DFT results

PBEsol predicts that AuCu2Zn (P4/mmm) has a bulk modulus of 156 GPa. r²SCAN gives MnPtGa (P-6m2) an electrons per atom (filled shells, Ga 4p) of 2.5 and a band centre from the Fermi level (filled shells, Ga 4p) of -4.05 eV. the bands' velocities (r2SCAN, with PBEsol's spin-orbit correction) gives the Th-Hg-Sn compound Th₂Hg₃Sn₃ (Pmmm) a plasma energy in r2SCAN of 4.72 eV. r2SCAN+U predicts that the calcium lanthanum manganese oxide CaLa₂Mn₃O₉ (P3̄c1) has a shear modulus of 74.1 GPa, a Young's modulus of 196 GPa, a Poisson ratio of 0.32, a density of 6.03 g/cm³, a hydrostatic bulk modulus of 181 GPa and a universal anisotropy index of 0.39.